DFT results

When the calcium magnesium chromium nitride Ca2MgCrN4 (space group Pmn21, #31) is calculated with r2SCAN, the max. EO coefficient rij is 2.70 pm/V, the maximum electro-optic figure of merit n³r is 33.2 pm/V and the highest n³r normalized by the relative permittivity in the field direction is 2.58 pm/V.

When YScO4 (space group Cm, #8) is calculated with r2SCAN, the max. EO coefficient rij is 3.07 pm/V, the maximum electro-optic figure of merit n³r is 24.5 pm/V and the highest n³r normalized by the relative permittivity in the field direction is 1.92 pm/V.

When NbOBr3 (space group P-421m) is calculated with r2SCAN and r2SCAN+rVV10, the max. EO coefficient rij is 0.72 pm/V, the maximum electro-optic figure of merit n³r is 7.21 pm/V and the highest n³r normalized by the relative permittivity in the field direction is 0.84 pm/V.

We ran r2SCAN and r2SCAN+rVV10 on the silver gallium tin selenide AgGaSnSe4 (space group I-4, #82) and found that its max. EO coefficient rij is 6.15 pm/V, its maximum electro-optic figure of merit n³r is 129 pm/V and its highest n³r normalized by the relative permittivity in the field direction is 12.8 pm/V.

When Rb3Nb(O2)4 (rubidium tetraperoxoniobate) (space group I-42m, #121) is calculated with r2SCAN, the max. EO coefficient rij is 1.83 pm/V, the maximum electro-optic figure of merit n³r is 7.99 pm/V and the highest n³r normalized by the relative permittivity in the field direction is 0.70 pm/V.

We ran r2SCAN on Ge3N4 (space group P31c) and found that its max. EO coefficient rij is 0.54 pm/V, its maximum electro-optic figure of merit n³r is 5.62 pm/V and its highest n³r normalized by the relative permittivity in the field direction is 0.61 pm/V.

We ran r2SCAN on half-Heusler FeTaSb and found that its max. EO coefficient rij is 2.05 pm/V, its maximum electro-optic figure of merit n³r is 175 pm/V, its highest n³r normalized by the relative permittivity in the field direction is 5.13 pm/V and its n is 4.406.

We ran r2SCAN on Ca2B2O5 (calcium pyroborate) (space group P212121, #19) and found that its max. EO coefficient rij is 0.05 pm/V, its maximum electro-optic figure of merit n³r is 0.23 pm/V and its highest n³r normalized by the relative permittivity in the field direction is 0.03 pm/V.

When the magnesium indium gallium telluride MgInGaTe4 (space group I-4, #82) is calculated with r2SCAN and r2SCAN+rVV10, the max. EO coefficient rij is 6.26 pm/V, the maximum electro-optic figure of merit n³r is 135 pm/V and the highest n³r normalized by the relative permittivity in the field direction is 13.0 pm/V.

We ran r2SCAN on ZnSr2Ge2OS6 (space group P-421m, #113) and found that its max. EO coefficient rij is 0.51 pm/V, its maximum electro-optic figure of merit n³r is 4.78 pm/V and its highest n³r normalized by the relative permittivity in the field direction is 0.56 pm/V.

When the silver beryllium tin sulfide Ag2BeSnS4 (space group I-42m, #121) is calculated with r2SCAN, the max. EO coefficient rij is 1.38 pm/V, the maximum electro-optic figure of merit n³r is 23.9 pm/V and the highest n³r normalized by the relative permittivity in the field direction is 2.39 pm/V.

We ran r2SCAN on chalcopyrite-type CuPN2 and found that its max. EO coefficient rij is 1.54 pm/V, its maximum electro-optic figure of merit n³r is 23.1 pm/V and its highest n³r normalized by the relative permittivity in the field direction is 2.24 pm/V.

We ran r2SCAN on Nb2Si2O12S (space group Cc, #9) and found that its max. EO coefficient rij is 1.91 pm/V, its maximum electro-optic figure of merit n³r is 10.7 pm/V and its highest n³r normalized by the relative permittivity in the field direction is 1.15 pm/V.

When CuNd3SiS7 (space group P63, #173) is calculated with r2SCAN, the max. EO coefficient rij is 1.17 pm/V, the maximum electro-optic figure of merit n³r is 19.5 pm/V and the highest n³r normalized by the relative permittivity in the field direction is 1.26 pm/V.

When the silver cadmium indium sulfide AgCd2InS4 (space group I-42m, #121) is calculated with r2SCAN and r2SCAN+rVV10, the max. EO coefficient rij is 3.45 pm/V, the maximum electro-optic figure of merit n³r is 50.6 pm/V and the highest n³r normalized by the relative permittivity in the field direction is 5.51 pm/V.

When RbAlSiO4 (space group Pna21) is calculated with r2SCAN, the max. EO coefficient rij is 1.25 pm/V, the maximum electro-optic figure of merit n³r is 4.61 pm/V and the highest n³r normalized by the relative permittivity in the field direction is 0.62 pm/V.

We ran r2SCAN on Zn4P6N12Te (space group I-43m, #217) and found that its max. EO coefficient rij is 0.89 pm/V, its maximum electro-optic figure of merit n³r is 8.28 pm/V, its highest n³r normalized by the relative permittivity in the field direction is 0.99 pm/V and its n is 2.106.

We ran r2SCAN on Zn2Sr2O2TeSe (space group P3m1, #156) and found that its max. EO coefficient rij is 2.74 pm/V, its maximum electro-optic figure of merit n³r is 24.7 pm/V and its highest n³r normalized by the relative permittivity in the field direction is 2.56 pm/V.

We ran r2SCAN on the cadmium beryllium oxide CdBeO2 (space group I-42d, #122) and found that its max. EO coefficient rij is 2.33 pm/V, its maximum electro-optic figure of merit n³r is 20.4 pm/V and its highest n³r normalized by the relative permittivity in the field direction is 1.96 pm/V.

We ran r2SCAN on Zn2NF (zinc nitride fluoride) (space group Pna21, #33) and found that its max. EO coefficient rij is 1.56 pm/V, its maximum electro-optic figure of merit n³r is 9.93 pm/V and its highest n³r normalized by the relative permittivity in the field direction is 1.14 pm/V.